Calculated properties

When SnPb₅O₈ (P2/m, #10) is calculated with DFT (PBEsol), the cell volume V is 224.6 Å³, the number of atoms in the cell is 14 and the volume per atom is 16.04 Å³. We ran r2SCAN+rVV10 on VMoS₄F (P1, #1) and found that its unit cell volume (70 atoms) is 1253 Å³. We ran revPBE0+SOC on cesium hexafluorohafnate (P-3m1, #164) and found that its cell volume V is 198.8 Å³ and its number of atoms in the cell is 9. When VCoSi (Pnma, #62) is calculated with DFT (PBE), the unit cell volume is 144.5 Å³ and the number of atoms in the cell is 12. We ran DFT (PBEsol) on Pd₄Al₃Ga (Im-3m, #229) and found that its unit cell volume is 226.1 Å³, its number of formula units Z is 2 and its volume per atom is 14.13 Å³. We ran r2SCAN meta-GGA on lithium cobalt oxide (Pnma, #62) and found that its volume of the unit cell is 122.2 Å³, its number of atoms in the cell is 16 and its volume per atom is 7.640 Å³. When SrRuIrO6 (P312) is calculated with MACE-MPA-0 (machine-learned potential), the volume of the conventional unit cell is 131.5 Å³ and the number of atoms in the cell is 9. We ran r2SCAN meta-GGA on CdZn₄Se₄Te (C2, #5) and found that its conventional cell volume is 499.3 Å³ and its number of atoms in the cell is 20. We ran DFT (PBEsol) on Tl₄Au₆S₅ (P31m, #157) and found that its unit cell volume (15 atoms) is 381.1 Å³. When 2H-ScCuO₂ (P6₃/mmc, #194) is calculated with r2SCAN meta-GGA, the volume of the conventional unit cell is 102.6 Å³, the number of formula units Z is 2 and the volume per atom is 12.83 Å³. When Sb2GeO5 (Cmc21) is calculated with r2SCAN meta-GGA, the volume of the unit cell (32 atoms) is 459.3 Å³. When TaNbN₂ (Pm, #6) is calculated with DFT (PBE), the unit-cell volume is 131.3 Å³ and the number of atoms in the cell is 12.